DFT results

Hf4CuAlN2 [P-6m2] by DFT (r2SCAN) -> imaginary part of the interband dielectric function at 0.5 eV 31, imaginary part of the interband dielectric function at 0.75 eV 27, imaginary part of the interband dielectric function at 1 eV 30, imaginary part of the interband dielectric function at 1.25 eV 40, imaginary part of the interband dielectric function at 1.5 eV 34, imaginary part of the interband dielectric function at 2 eV 13
Cu(AsF6)F [Imma] by DFT (r2SCAN) -> formation energy per atom -2.13 eV per atom
HfZrAl2 [P4/mmm] by DFT (r2SCAN) -> Hf 5d electron count per atom (filled states) 3.1, normalized first moment of the occupied Hf 5d projected density of states about E_F -1.92 eV, Zr 4d electron count per atom (filled states) 3.3, normalized first moment of the occupied Zr 4d projected density of states about E_F -1.82 eV, Al 3p electron count per atom (filled states) 2.2, normalized first moment of the occupied Al 3p projected density of states about E_F -2.82 eV
La2IrPdAu [P4/nmm] by DFT (r2SCAN) -> volume-normalised absorption cross-section of a small spherical particle in water over 400–700 nm 13 μm²/μm³, volume-normalised absorption cross-section of a small spherical particle in water over 700–1350 nm 4.7 μm²/μm³
zinc-blende gallium(III) antimonide by HSE06 with spin-orbit coupling -> theoretical band gap 0.53 eV; vs observed: band gap = 0.73 eV (298 K)
Cs3ThNp2Se6 [C2/m] by r²SCAN+rVV10 -> V_zz at the Th nucleus 7.84 ×10²¹ V/m², thorium electric field gradient (EFG) asymmetry parameter 0.04, Th NQCC (absolute value) 589 MHz, highest Th NQR frequency 177 MHz
V6WRh [Cmmm] by DFT (r2SCAN) -> modulus of rigidity (G) 68.6 GPa, Young's modulus 187 GPa, Poisson coefficient 0.36, density 9.09 g/cm^3, modulus of hydrostatic compression 227 GPa, universal anisotropy factor A_U 0.93
Y3NiB7 [Cmcm] by DFT (r2SCAN) -> CIE L* 71, CIELAB red-green coordinate a* -1, CIE 1976 b* coordinate 3, C* 3
vanadium(II) oxide [P4/nmm], (100) facet, 4.2 Å thick film by WC (remark: doubtful: it includes the strain energy of another functional's geometry) -> γ_surf 1.60 J m⁻²
Fm-3m SrCl2(111) on R-3m CdCl2(0001) by r²SCAN+rVV10 with HSE06 band edges -> valence-band offset (SrCl2 minus CdCl2) 0.906 eV, conduction-band offset (SrCl2 minus CdCl2) 2.69 eV
K2Sb2SSe3 [P1], at a pressure of 8 GPa by DFT (r2SCAN) -> CBM effective mass 0.32 m_e
Sc5Co2As [I4/mcm] by DFT (r2SCAN) -> V_zz at the Co nucleus 2.30 ×10²¹ V/m², cobalt electric field gradient (EFG) asymmetry parameter 0.85, Co NQCC (absolute value) 23.3 MHz, highest Co NQR frequency 4.61 MHz, V_zz at the As nucleus 5.94 ×10²¹ V/m², arsenic electric field gradient (EFG) asymmetry parameter 0.00
α-Ta(110) grown on tetragonal Si3Ge(112) [diamond structure (110)] by r²SCAN+rVV10 -> smallest cross-interface atomic separation 2.46 Å, interface dipole potential 0.12 eV
2D heterostructure MoTeS/PtS2 by HSE06 with r²SCAN's spin-orbit shift -> theoretical bandgap of PtS2 2.621 eV, theoretical bandgap of MoTeS 1.490 eV
SrCu9Al4 [I4/mcm] by DFT (r2SCAN) -> formation energy per atom -0.25 eV per atom
K2NiF2Br2 [C2/m] by PBEsol+DMFT -> largest local d moment surviving at long times in the paramagnet 1.907 Bohr magnetons, maximum equal-time d-shell moment 1.931 Bohr magnetons
SnMoO4 [I41md] by DFT (r2SCAN) -> volume per atom 11.8 Å³ per atom
Bi10O12(SeO4)3 [C2], Zr substituting for Bi, 4c (0.08, 0.5, 0.59) by r²SCAN with HSE06 band edges -> (+/-) transition level above the valence band 2.03 eV, (+/-) transition level below the conduction band 1.88 eV
YCoZn4 [F-43m] by DFT (r2SCAN) -> unscreened plasma frequency 0.43 eV, root mean square (RMS) electron velocity on the Fermi surface 1.50 ×10⁵ m/s, λ × ρ_0 439 ×10⁻¹⁶ Ω m²
MnTiTe4 [P-3m1] by r²SCAN+rVV10 (remark: metallic, and in good metals electrons carry most of the heat) -> B/G 1.99, v_l 2.86 km s⁻¹, S-wave velocity V_S 1.57 km s⁻¹, Debye velocity 1.75 km s⁻¹, Debye temperature T_D 173 K, κ_L,min 0.37 W/mK
Sr8Mg3FeMo4O24 [C2/m] by r²SCAN+U -> Fe 3d electron count per atom (filled states) 6.1, DOS-weighted average of E − E_VBM over occupied Fe 3d states -4.00 eV, Mo 4d electron count per atom (filled states) 3.3, DOS-weighted average of E − E_VBM over occupied Mo 4d states -5.97 eV, O 2p electron count per atom (filled states) 5.1, DOS-weighted average of E − E_VBM over occupied O 2p states -3.86 eV
MnFeTi(PO4)3 [R3c], at 600 K by r²SCAN+U -> lattice thermal conductivity (κ_l) along [100] 1.8 W/mK, lattice thermal conductivity along the b axis 1.8 W/mK, lattice part of the thermal conductivity along c 1.6 W/mK
TiZn [Fd-3m] by DFT (r2SCAN) -> magnetization M 0.56 μB/atom
Sr2ZnIrO6 [I4/m] by DFT (r2SCAN) -> mean Bader effective charge Q_B of Sr 1.64 e, mean Bader effective charge Q_B of Zn 1.44 e, mean Bader effective charge Q_B of Ir 2.25 e, mean Bader effective charge Q_B of O -1.16 e
Hf4AlGe [I422] by DFT (r2SCAN) -> total DOS at the Fermi energy calculated with SOC 0.58 per eV per atom
Hf2RuPd [P4/mmm] by DFT (PBEsol) -> C13 158.3 GPa, C33 228.2 GPa, C44 64.06 GPa, isotropically averaged Drude plasma energy 5.533 eV, bare in-plane plasma frequency ω_p,ab 5.079 eV, c-axis Drude plasma frequency 6.344 eV
Cmcm ScGe(001) on R-3 CaSnF6(01-12) by r²SCAN+rVV10 (remark: this method failed a lab check: work of separation) -> work of separation 1.60 J m⁻²
La3Ni2Au2 [C2/m] by DFT (r2SCAN) -> elastic constant C11 105 GPa, elastic constant C12 56.4 GPa, elastic constant C13 66.3 GPa, elastic constant C22 90.4 GPa, elastic constant C23 61.3 GPa, elastic constant C33 99.0 GPa
KIrF6 [R-3m], (11-20) surface, 3.8 Å film by HISS -> theoretical band gap 3.03 eV
Be2SnSiP4 [I-4] by DFT (r2SCAN) -> root-mean-square displacement of phosphorus along the c axis at 298 K 0.076 Å, u_rms of P perpendicular to c at 298 K 0.075 Å
Zr2WAu [Fm-3m] by DFT (PBEsol) (remark: without LO-TO splitting) -> ω_max(Γ) 199 cm^-1
C7H9AuCl2N [C2/m] by r²SCAN+rVV10 -> V_zz at the N nucleus -2.45 ×10²¹ V/m², N NQCC (absolute value) 1.21 MHz, highest N NQR frequency 1.13 MHz